First-principles data

With BLYP, we obtain for InSiO3 in P-31m a volume of the unit cell (10 atoms) of 144.7 Å³.
Calculations on F2O23Si10Zn4 in P21212 with r2SCAN yield a unit cell volume (78 atoms) of 1101 Å³.
Calculations on Na3SbS4 in P-43m with HSE06 yield a cell volume of 230.9 Å³ and a number of atoms in the cell of 8.
Calculations on BiCuSr in P-6m2 with HSE06 yield a unit cell volume (3 atoms) of 85.27 Å³.